Simulation summary

r2SCAN predicts that PdPtSe2 in Pmna, #53 has a total spin moment of 0.00 μB/formula unit.

r2SCAN predicts that Ho6RhAu2 in P-62m, #189 (remark: 4f moments left out) has a total spin moment of 0.00 μB/formula unit.

r2SCAN predicts that Y2Co2Si2C in C2/m, #12 has a total spin moment of 0.00 μB/formula unit.

r2SCAN+U predicts that LuCuO3 in P21/c, #14 has a total spin moment of 0.00 μB/formula unit.

r2SCAN gives Ti2GaSi in Pmma a total spin moment of 0.00 μB/formula unit.

LDA (VWN) predicts that Mn2GaB in Pmn21 (remark: another spin order may be lower) has a total spin moment of 3.51 μB/formula unit.

WC gives Ni3CuAl2 in P3m1, #156 a total spin moment of 0.34 μB/formula unit.

r2SCAN+rVV10 gives Cd3GaSb3 in P42/ncm, #138 a total spin moment of 0.00 μB/formula unit.

WC gives β-Fe2PO5 in I41/amd (remark: not the ground state) a total spin moment of 9.00 μB/formula unit.

r2SCAN predicts that BiTh2N2 in I4/mmm, #139 has a total spin moment of 0.00 μB/formula unit.

r2SCAN+U predicts that Mn3Ta2O8 in I41/a, #88 has a total spin moment of 0.00 μB/formula unit.

PBEsol gives Mn2ZnTe3 in P-3m1 (remark: another spin order may be lower) a total spin moment of 8.08 μB/formula unit.

r2SCAN+rVV10 gives KIn3Se3 in Pnnm, #58 a total spin moment of 0.00 μB/formula unit.

r2SCAN predicts that Ba5Ga in P4/mmm, #123 has a total spin moment of 0.09 μB/formula unit.

HSE06 gives YTiPdCu in F-43m (remark: another spin order may be lower) a total spin moment of 1.99 μB/formula unit.

r2SCAN+rVV10 gives YRhSi in P4/nmm, #129 a total spin moment of 0.31 μB/formula unit.

r2SCAN gives Ce2RuRh3P4 in P-4m2, #115 a total spin moment of 0.00 μB/formula unit.

r2SCAN gives Lu3Pt in Pnma, #62 a total spin moment of 0.2 μB/formula unit.

HSE06 gives cubic Lu2Ge2O7 a total spin moment of 0.00 μB/formula unit.

HSE06 gives PtSbAs in Pca21 a total spin moment of 0.00 μB/formula unit.

HSE06 gives Co3Ni3Pt2 in Pmmm (remark: another spin order may be lower) a total spin moment of 9.60 μB/formula unit.

r2SCAN+rVV10 predicts that c-Na3PSe4 has a total spin moment of 0.00 μB/formula unit.

vdW-DF-C09 predicts that Ag2FeSiS4 in Fmm2, #42 has a total spin moment of 0.00 μB/formula unit.

r2SCAN predicts that NbGa3B2 in Pmm2, #25 has a total spin moment of 0.00 μB/formula unit.